DFT results

We ran PBEsol+D3(BJ) on alpha-Ga2O3 in R-3c (remark: doubtful: it includes the strain energy of another functional's geometry) and found that its ΔE (vs. C2/m phase) is -64.44 meV/atom.